Calculated properties

Compound; Space group; Method; Result; experiment
Heusler ScNi2Sn; Fm-3m; PBEsol; "lowest zone-center optical phonon frequency (negative if imaginary) 105.8 cm-1; linear CTE α_avg (300 K) 13.91 10⁻⁶/K; average Grüneisen parameter at 300 K 2.213; Cp (300 K) 99.00 J/(mol K); S(298.15 K) 140.96 J/(mol K)"; -
cubic Pd7Yb4Ge6; Im-3m; a learned potential, quasi-harmonic to first order, at constant pressure, on a structure that the potential relaxed and DFT didn't; heat capacity at constant pressure at 300 K by a learned potential 416 J/(mol K); -
hexagonal ε-niobium mononitride; -; PBEsol with the coupling to phonons; linear specific heat coefficient 0.84 mJ/(mol K²); NbN (phase not stated): Sommerfeld coefficient = 2.6 mJ/(mol K²) (low-temperature specific heat)
Al2PSb; R3m; PET-OMAD-S (machine-learned potential); "lowest zone-center optical phonon frequency (negative if imaginary) 70.81 cm-1; linear CTE α_avg (300 K) 4.839 10⁻⁶/K; average Grüneisen parameter at 300 K 0.616; Cp (300 K) 87.96 J/(mol K); S(298.15 K) 110.16 J/(mol K)"; -